Calculated properties

GeB4CO6 in F-43m by DFT-r2SCAN → volume of the conventional unit cell 375.4 Å³, number of atoms in the cell 48